First-principles data

- monoclinic Th3S3H3IBr2 (Cm): SevenNet-0+D3(BJ) (machine-learned potential) (remark: doubtful: it relaxed to a cell whose proportions differ from the given one's by over 8%) unit-cell volume 528.8 Å³, number of formula units Z 2
- rhombohedral TiCr3O6 (R3): MACE-MPA-0 (machine-learned potential) unit-cell volume (hexagonal axes) 320.4 Å³, number of atoms in the cell 30
- trigonal Zr2S (P-3m1): PET-OMAD-S (machine-learned potential) unit-cell volume (Z = 1) 58.85 Å³
- DyPt2Si2 (I4/mmm): r²SCAN unit-cell volume (10 atoms) 170.1 Å³
- cubic ZrAu2Ga (Fm-3m): GGA-PBEsol unit-cell volume 284.2 Å³, number of atoms in the cell 16, volume per atom 17.76 Å³
- Ga2Al2PSbAs2 (Pm): HSE unit-cell volume (8 atoms) 189.5 Å³
- Zr4P2Se3S (Pm): HSE06+D3(BJ) unit-cell volume 205.8 Å³, number of formula units Z 1, volume per atom 20.58 Å³
- trigonal TaWSSe3 (P3m1): rev-vdW-DF2 unit-cell volume (Z = 1) 125.1 Å³, volume per atom 20.86 Å³
- Li2Ag2TiS4 (I-42m): HSE unit-cell volume 384.5 Å³, number of atoms in the cell 18, volume per atom 21.36 Å³
- rhombohedral MgSnC2N4 (R-3m): PET-OMat-S (machine-learned potential) unit-cell volume (hexagonal axes) 331.8 Å³, number of formula units Z 3
- trigonal GaAlNP (P3m1): LDA unit-cell volume 60.32 Å³, number of formula units Z 1
- triclinic Ca13Nb3Si8O36 (P1): r²SCAN unit-cell volume (Z = 1) 778.8 Å³